Computed values

UNF in No. 129 | DFT-r2SCAN | energy above hull (E_hull) 0.0 meV/atom | E_coh 6.48 eV per atom | volumetric mass density 10.2 g/cm^3 | formation energy per atom including spin-orbit coupling -2.775 eV per atom [observed: UNF (tetragonal): density = 10.01 g/cm³ (powder, X-ray density)]
C₂₀H₂₀I₂N₈ in No. 2 | r²SCAN+rVV10 | elastic stiffness constant C11 27.1 GPa | elastic stiffness constant C12 15.4 GPa | elastic stiffness constant C13 18.7 GPa | elastic stiffness constant C22 17.9 GPa | elastic stiffness constant C23 10.7 GPa | elastic stiffness constant C33 25.2 GPa
V₂C (vanadium hemicarbide) in No. 62, (102) face | DFT-r2SCAN | surface energy per unit area 3.45 J m-2
Cu (111)/Li₂O (110) interface | r²SCAN+rVV10 with HSE06 band edges | n-type barrier height 3.69 eV
Rb₂N₂Cl in No. 12 | r²SCAN+rVV10 shifted to the HSE06 gap | long-wavelength index of refraction 2.05 | ion-clamped dielectric constant 4.22 | optical constant n at 589 nm 2.39 | optical birefringence (λ → ∞) 0.928 | 589 nm birefringence 4.125 | direct absorption onset at α = 1 μm⁻¹ 1.80 eV
BaPtGe in No. 198 | PBEsol + SOC | superconducting Tc (mu* = 0.10) 0.00 K | superconducting Tc (mu* = 0.16) 0.00 K
Rb₄CaPu₃O₈ in No. 166 | r²SCAN+U | electric field gradient V_zz at Ca 3.31 ×10²¹ V/m² | η_Q(Ca) 0.03 | magnitude of the Ca quadrupole coupling constant 3.26 MHz | maximum calcium nuclear quadrupole resonance (NQR) frequency 0.699 MHz
Ti₂Zn in No. 63 | DFT-r2SCAN | 3d-projected electron count per Ti site in the occupied bands 3.1 | band center ε_3d − E_F of occupied Ti states -1.23 eV | 3d-projected electron count per Zn site in the occupied bands 9.9 | band center ε_3d − E_F of occupied Zn states -7.18 eV
F-43m NbRuSb(110) on Fm-3m CaSe(100) | r²SCAN+rVV10 | separation work 0.932 J m-2 | minimum atom–atom distance between film and substrate 2.81 Å | interfacial dipole 1.14 eV
ZrNb₃C₄ in No. 221 | SCAN+rVV10 | average volume per atom 11.6 Å³/atom
Hf₄AlSi in No. 97 | DFT-r2SCAN | mean atoms-in-molecules (AIM) charge on Hf 0.75 e | mean atoms-in-molecules (AIM) charge on Al -0.72 e | mean atoms-in-molecules (AIM) charge on Si -2.30 e
NaLi₂Tl₃Br₆ in No. 12 | r²SCAN+rVV10 | effective mass of holes at an angle of 20° to [101̄] 0.33 m_0 | b-axis hole effective mass 1.3 m_0 | effective mass of holes at an angle of 22° to [101] 1.8 m_0
La6AgZn3 in P21/m | DFT-r2SCAN | electric field gradient V_zz at Ag 1.52 ×10²¹ V/m² | η_Q(Ag) 0.26
InCr₂F₆ in No. 5 | r²SCAN+U | formation energy per atom -2.62 eV per atom
Ti₅Ta in No. 189 | DFT-r2SCAN | formation energy per atom 0.07 eV per atom
HfZrNbTe₆ in No. 156 | HSE12+SOC | computed band-gap energy 0.00 eV
CaTe₂O₅ in No. 60 | DFT-r2SCAN | rms displacement u_rms of O along [100] at T = 298 K 0.135 Å | b-axis RMS displacement of O at 298 K 0.123 Å | O c-axis RMS displacement at 298 K 0.149 Å
Ti₃Ru₅ in No. 123 | mBEEF (remark: doubtful: it includes the strain energy of another functional's geometry) | formation energy per atom -0.46 eV per atom
Li₅AgI₆ in No. 157 | DFT-PBEsol | longitudinal acoustic velocity (polycrystalline average) 2.481 km s⁻¹ | S-wave velocity of the polycrystalline material 1.109 km s⁻¹ | elastic-constant Debye temperature T_D 117.3 K
CoPdO₃ in No. 148 | DFT-HSE06 | largest magnitude of the magnetisation integrated over one Co-centred atomic sphere 2.57 μB
SrRu₂Zn₂B in No. 123, recoil-free γ-ray resonance absorption by ruthenium-99 | DFT-r2SCAN | δ(Ru) relative to metallic Ru -0.33 mm/s | quadrupole coupling eQV_zz at the Ru site 1.07 mm/s | electric field gradient V_zz at Ru 13.8 ×10²¹ V/m² | η_Q(Ru) 0.56
Tl₃SmY₂Se₆ in No. 12 | r²SCAN+rVV10 | normalized first moment of the occupied Se 4p projected density of states about the VBM -2.66 eV
LaPtZn2 in Cmcm | DFT-r2SCAN | elastic stiffness constant C44 28.3 GPa | elastic stiffness constant C55 56.5 GPa | elastic stiffness constant C66 16.6 GPa
TlGd(PO₄)₂ in No. 119 | DFT-r2SCAN | Curie-Weiss temperature θ_CW -0.66 K
Zr₂Pt₂AlSb in No. 122 | HSE06 + SOC | intrinsic electrical conductivity divided by the relaxation time at 900 K 0.0030 ×10¹⁸ per Ω m s
CuAsS in No. 31 | DFT-PBEsol | longitudinal acoustic velocity (polycrystalline average) 4.820 km s⁻¹ | S-wave velocity of the polycrystalline material 2.180 km s⁻¹ | elastic-constant Debye temperature T_D 286.3 K
BaAuSe₃ in No. 11 | r²SCAN + SOC (remark: The undoped crystal's own electrons and holes change the coefficient by 10 μV/K or more up to 10²¹ per cm³ at 300 K, up to 10²¹ at 600 K and up to 10²¹ at 900 K, and the second set's often at heavier doping and lower temperature too. Those values, of which some even have their sign reversed, hang on the overlap, and on giving electrons and holes the same relaxation time. r2SCAN can close a real gap. HSE06 gives these bands no gap) | intrinsic carrier concentration at 300 K 2.7e+21 per cm³ | intrinsic carrier concentration at 600 K 2.8e+21 per cm³ | intrinsic carrier concentration at 900 K 2.8e+21 per cm³
PuSbTe in No. 129 | r²SCAN+rVV10 | mean atoms-in-molecules (AIM) charge on Pu 1.48 e | mean atoms-in-molecules (AIM) charge on Sb -0.45 e | mean atoms-in-molecules (AIM) charge on Te -1.03 e
La₃Ge₆N₁₁ in No. 100 | DFT-r2SCAN | wavenumber ν̃ of the most intense IR line 723 cm-1 | infrared intensity I_IR of the strongest IR-active phonon 3924 km/mol | ΣI_IR 23266 km/mol | highest infrared-active longitudinal optical mode frequency 1008 cm-1
Hf₄InSiC₂ in No. 187 | DFT-r2SCAN | 5d-projected electron count per Hf site in the occupied bands 3.0 | 5s-projected electron count per In site in the occupied bands 1.1 | band center ε_5s − E_F of occupied In states -5.54 eV | 5p-projected electron count per In site in the occupied bands 2.3 | band center ε_5p − E_F of occupied In states -2.69 eV | 3p-projected electron count per Si site in the occupied bands 2.8
Zr₂CoRu in No. 225 | r²SCAN + SOC | orbital moment of Zr for a-axis magnetisation -0.006 μB | orbital moment of Co for a-axis magnetisation 0.051 μB | orbital moment of Ru for a-axis magnetisation 0.005 μB
Cmc21 ZrGeTe4(010) on P-4m2 AlGaAs2(100) [zincblende (110)], fit 3 | r²SCAN+rVV10 with HSE06 band edges | valence band lineup (ZrGeTe₄ measured from AlGaAs₂) 0.353 eV | conduction band lineup (ZrGeTe₄ measured from AlGaAs₂) -0.759 eV